First-principles data

At the DFT (r2SCAN) level, Au2AgSb (Pmmm) shows a volume of the unit cell of 82.44 Å³, a number of formula units Z of 1 and a volume per atom of 20.61 Å³.